Simulation summary

Pt(001) on ThO2(110) (fluorite structure) / r2SCAN+rVV10 (remark: this method failed a lab check: a work of adhesion's change between two substrates) / work of separation: 1.55 J/m² / work of adhesion (at most twice the metal's surface energy): 1.55 J/m² / contact angle: 112 degrees
Mg<sub>2</sub>ScMoO<sub>6</sub> in P1, triclinic / r2SCAN+U / bulk modulus: 169 GPa
ScRhGe (201) in Pnma, orthorhombic / r²SCAN / work function: 3.95 eV
InAlTe<sub>3</sub> in Cc, monoclinic, tellurium on the indium site / HSE (remark: further charges may be stable) / transition level above valence band (+2/+1): 0.22 eV / transition level below conduction band (+2/+1): 1.38 eV / transition level above valence band (+1/0): 0.34 eV / transition level below conduction band (+1/0): 1.27 eV / transition level above valence band (0/-1): 0.49 eV / transition level below conduction band (0/-1): 1.11 eV
Ti(0001)/TaSi<sub>2</sub>(0001) / r2SCAN+rVV10 (remark: this method failed its lab check) / work of separation: 5.03 J/m² / work of adhesion (at most twice the metal's surface energy): 4.81 J/m² / contact angle: 0 degrees
Fm-3m NaBr(100) on Pm-3m CsPbBr3(100) / r2SCAN+rVV10 / work of separation: 0.373 J/m² / shortest distance across: 3.07 Å / interface dipole: -0.177 eV
La<sub>2</sub>SnS<sub>5</sub> in Pbam, orthorhombic / r²SCAN / bulk over shear modulus: 2.08 / longitudinal sound speed: 5.03 km/s / transverse sound speed: 2.72 km/s / mean sound speed: 3.04 km/s / Debye temperature: 319 K / minimum lattice thermal conductivity: 0.73 W/(m K)
beta-TaNO in P2<sub>1</sub>/c, monoclinic / DD-RSH-CAM / calculated widest gap near the Fermi level: 3.471 eV / calculated gap between filled and empty levels: 3.471 eV; vs measured: band gap = 2.5 eV (approximate value)